{"compound": "Co₂In₂Si₃ (cobalt indium silicide)", "space_group": "P3̄m1, trigonal", "method": "DFT (r2SCAN)", "remark": "the magnetic order is undecided", "net moment [μB/atom]": 0.1}
{"compound": "NbBO₄", "space_group": "I4₁/amd, tetragonal", "method": "DFT (r2SCAN)", "net moment [μB/atom]": 0.0}
{"compound": "Ni₂MnSe₆ (nickel manganese selenide)", "space_group": "C2/m, monoclinic", "method": "r²SCAN+rVV10", "net moment [μB/atom]": 0.4}
{"compound": "ZrZn intermetallic", "space_group": "Pm3̄m, cubic", "method": "DFT (r2SCAN)", "net moment [μB/atom]": 0.0}
{"compound": "Ba2SnIr3O12", "space_group": "C2", "method": "DFT (r2SCAN)", "net moment [μB/atom]": 0.0}
{"compound": "LiAgRhCl₆ (lithium silver rhodium chloride)", "space_group": "P3̄1c, trigonal", "method": "DFT (r2SCAN)", "net moment [μB/atom]": 0.1}
{"compound": "Rb₃MoH₇ (rubidium molybdenum hydride)", "space_group": "Fmm2, orthorhombic", "method": "DFT (r2SCAN)", "net moment [μB/atom]": 0.0}
{"compound": "Sr3Fe2O5Br2", "space_group": "I4/mmm", "method": "r²SCAN+U+rVV10", "net moment [μB/atom]": 0.0}
{"compound": "SrCu₃Mn₄O₁₂ (strontium copper manganese oxide)", "space_group": "Im3̄, cubic", "method": "r²SCAN+U", "net moment [μB/atom]": 0.5}
{"compound": "CeNb₂N₄ (cerium niobium nitride)", "space_group": "Pnma, orthorhombic", "method": "DFT (r2SCAN)", "net moment [μB/atom]": 0.0}
{"compound": "Ti₄Ta₄W₃ intermetallic", "space_group": "C2/m, monoclinic", "method": "DFT (r2SCAN)", "net moment [μB/atom]": 0.0}
{"compound": "tetrafluorophosphorane", "space_group": "Fmm2, orthorhombic", "method": "r²SCAN+rVV10", "net moment [μB/atom]": 0.0}